First-principles data

Compound & Space group & Functional & Fröhlich α for holes & Fröhlich α for electrons \\
\hline
1T-ZrSe2 & - & r2SCAN meta-GGA & 1.5 & 1.1 \\
Cd1 Mg2 Te3 & Cc, monoclinic & r2SCAN meta-GGA & 1.1 & 0.52 \\